First-principles data

* Zn4SnSe5 (I4/mmm): r²SCAN density 6.277 g/cm3, average nearest-neighbour interatomic distance 2.620 Å, unit-cell parameter a 3.872 Å, cell length c 27.35 Å, avg. NN distance at the Zn site (6 neighbors) 2.726 Å
* amorphous Fe75B20Ni5: r²SCAN (remark: a learned potential made the glass) density 7.41 g/cm3
* tetragonal Al2Ni3CuTi2 (P-4m2, tetragonal): r²SCAN density 6.363 g/cm3, average nearest-neighbour interatomic distance 2.535 Å, unit-cell parameter a 4.154 Å, cell length c 5.888 Å, avg. NN distance at the Cu site (8 neighbors) 2.557 Å
* triclinic Co3Cu2O4 (P1, triclinic): r2SCAN+U density 5.49 g/cm3, formation energy with respect to competing phases 72 meV/atom